Computed values

barium antimonate (BaSb₂O₆) [P-31m], 600 K by DFT-r2SCAN => intragranular κ_lat along the a axis (grain size 100 nm) 4.3 W/m·K, phonon thermal conductivity in the b direction inside one 100 nm grain 4.3 W/m·K, κ_L along c in a single 100 nm grain 1.5 W/m·K
SrAl2(P2O7)2 [P-1] by DFT-r2SCAN => Pugh's ratio B/G 1.56, longitudinal speed of sound 7.13 km s⁻¹, v_t 4.19 km s⁻¹, Debye velocity 4.65 km s⁻¹, θ_Debye 615 K, minimum phonon thermal conductivity 1.7 W/m·K
Sc₆HfIn [P4/mmm] by DFT-r2SCAN => number of electrons in occupied 5p states per In atom 2.9, In 5p-band center vs. E_F (occupied states) -1.92 eV
Ni₂ZnGe [P4/mmm] by DFT-r2SCAN => real dielectric function ε_1(633 nm) -3.9, imaginary permittivity ε″ at 633 nm 11
Mg₃AuZn₈ [R3m] by DFT-r2SCAN => modulus of rigidity (G) 40.5 GPa, E-modulus 105 GPa, Poisson's ratio 0.29, ρ 7.03 g/cm³, bulk modulus (K) 85.3 GPa, universal anisotropy index A^U 0.51
Mn₃C₂ [Cmcm] by DFT-r2SCAN => maximum local magnetic moment 2.48 μB, μ_0M 1.80 T, abs(P(E_F)) 19 %, lowest energy among non-FM spin configurations, referenced to FM 21 meV per magnetic atom
NiZn₃ [P6₃/mmc] by DFT-r2SCAN => reflectance at 450 nm 52 %, reflectance at 550 nm 35 %, reflectance at 633 nm 57 %, reflectance at 650 nm 60 %
Rb₃TlPu₂O₉ [P-3m1] by DFT-r2SCAN => cell volume per atom 17 Å³/atom
Ti₈PdSi₂Sb₄ [C2], neutral Si vacancy defect (Vac_Si), supercell size: 30 atoms by DFT-r2SCAN => density of states within about 0.4 eV of the Fermi energy 0.927 states/eV per atom
Ca₂Pd₃PtSb₄ [P-4m2] by DFT-r2SCAN => number of electrons in occupied 5p states per Sb atom 3.7, Sb 5p-band center vs. E_F (occupied states) -3.61 eV
celestite (strontium sulfate), H interstitial defect (Hᵢ) by DFT-HSE06 => (+/−) defect level above the top of the valence band 4.35 eV, (+/−) defect level below the bottom of the conduction band 3.74 eV
Ca₂SrTi₂O₇ [I4/mmm], keeping the Ca₂SrHf₂O₇ lattice by DFT-HSE06 => calculated E_g 3.0 eV
La2MgTiO6 [P21/c] by r²SCAN+rVV10 => net magnetization 0.0 μ_B/atom
Ca2Pt2Ag [Immm] by DFT-r2SCAN => electric field gradient V_zz at Ca -2.46 ×10²¹ V/m², (V_xx − V_yy)/V_zz at the Ca site 0.83, magnitude of C_Q(Ca) 2.43 MHz, Ca NQR frequency ν_NQR (highest line) 0.482 MHz, electric field gradient V_zz at Ag 13.7 ×10²¹ V/m², (V_xx − V_yy)/V_zz at the Ag site 0.80
zinc gallium selenide (ZnGa₂Se₄) [P-42m], Pm substitutional on Zn (Pm_Zn), at the allowed chemical potentials that minimize its formation energy by r²SCAN with HSE06 band edges => ΔE_f(q = +1) with the Fermi energy at the VBM 0.53 eV, ΔE_f(q = 0) with the Fermi energy at the VBM 2.68 eV, ΔE_f(q = -1) with the Fermi energy at the VBM 5.12 eV
film of a-Ge₀.₈Ta₀.₂O₂.₁ on 4H-SiC by dielectric-dependent PBE0 (remark: a learned potential made the glass) => calculated insulator band gap 6.744 eV
potassium yttrium polyphosphate (KYP₄O₁₂) [P2₁] by DFT-r2SCAN => max. EO coefficient r_ij 0.92 pm/V, max. electro-optic FOM (n³r) 3.80 pm/V, maximum n³r/ε with ε along the applied field 0.58 pm/V
Zn₃BeO₄ [I-42m], 600 K by DFT-r2SCAN => size of cubic forces relative to harmonic forces in per cent for classical thermal motion 27, Γ_4ph as a percentage of Γ_total for heat-carrying phonons 12, coherences' conductivity κ_C as a percentage of total lattice thermal conductivity 4
MgPdTeO₆ [P-31c], conduction electrons by r²SCAN+SOC => Seebeck coefficient α for a doping density of 1e+18/cm³ at 300 K -742 μV K⁻¹, Seebeck coefficient α for a doping density of 1e+19/cm³ at 300 K -544 μV K⁻¹, Seebeck coefficient α for a doping density of 1e+20/cm³ at 300 K -347 μV K⁻¹, Seebeck coefficient α for a doping density of 1e+21/cm³ at 300 K -159 μV K⁻¹
CsCeTe₄ [P4/nbm], 300 K by r²SCAN+rVV10 => lattice thermal conductivity κ_L 0.96 W/m·K, phonon thermal conductivity of the isotopically pure crystal 0.96 W/m·K, lattice thermal conductivity at a grain size of 100 nm 0.72 W/m·K, phonon thermal diffusivity 0.90 mm²/s, volumetric heat capacity at constant volume 1.06 MJ/(m³ K), C_v-weighted anharmonic phonon linewidth as % of frequency 3.0
ScAl₄N₅ [I-4m2] by DFT-PBEsol => minimum optical phonon frequency ω_min at the Γ point (imaginary modes negative) 142.8 cm-1, direction-averaged lattice contribution to the thermal conductivity at 300 K 94.68 W/m·K, κ_L perpendicular to c at 300 K 121.2 W/m·K, Tr(κ_L)/3 at 300 K with zero isotopic mass variance 94.77 W/m·K
BaY2O4 [Fd-3m], +0.75% biaxial strain in the (110) plane by DFT-r2SCAN => cell volume per atom 18 Å³/atom
VFe₉Al₂ [P4/mmm] by DFT-r2SCAN => mean Bader basin volume V_Bader of V 10.6 Å³, mean Bader basin volume V_Bader of Fe 13.4 Å³, mean Bader basin volume V_Bader of Al 7.0 Å³
(100)-oriented TaMoO₄ surface [Cmmm], film thickness 3.5 Å by HISS => calculated E_g 0.0 eV
Sr₃LaMn₂Ti₂O₁₂ [P1] by r²SCAN+U => m_e* (29° from [1−1−1]) 1.9 mₑ, m_e* (19° from [111]) 3.8 mₑ, m_e* (25° from [01−1]) 14 mₑ
Sr₂TeI₂ [P-3m1] by B1WC => calculated E_g 3.6 eV
MgAg2SiS4 [P-42m] by DFT-r2SCAN => average electron effective mass 0.37 mₑ
aragonite-type barium carbonate, Cl substitutional on O (Cl_O), Wyck. 4c, x/a = 0.09, y/b = 0.25, z/c = 0.6 by DFT-HSE06 => (+/0) defect level above the top of the valence band 3.14 eV, (+/0) defect level below the bottom of the conduction band 3.13 eV, (0/−) defect level above the top of the valence band 3.73 eV, (0/−) defect level below the bottom of the conduction band 2.54 eV
KMgTlF₄ [I4mm] by HSE06+BSE => electron–hole binding energy of the lowest direct excitonic state 0.946 eV, optical gap (lowest bright exciton) 4.186 eV, n_BSE(589 nm) 1.823
AgCoF₄ [P2₁/c] by r²SCAN+U => Néel temperature T_N 123 K, magnetic transition temperature from mean-field theory (MFT) 200 K, Θ_CW -200 K, magnon bandwidth 26 meV, maximum magnon velocity v_max 10 km s⁻¹, minimum magnon velocity v_min 4.9 km s⁻¹
La2NiO4 [Cmce] by r²SCAN+U (remark: without LO-TO splitting) => highest optical phonon frequency at Γ 691 cm-1
Ba₃Ge₂B₆O₁₆ [P-1], holes by r²SCAN+SOC (remark: The holes are so heavy that they may hop rather than move in bands, which the calculation assumes) => Seebeck coefficient α for a doping density of 1e+18/cm³ at 300 K 722 μV K⁻¹, Seebeck coefficient α for a doping density of 1e+19/cm³ at 300 K 524 μV K⁻¹, Seebeck coefficient α for a doping density of 1e+20/cm³ at 300 K 326 μV K⁻¹, Seebeck coefficient α for a doping density of 1e+21/cm³ at 300 K 133 μV K⁻¹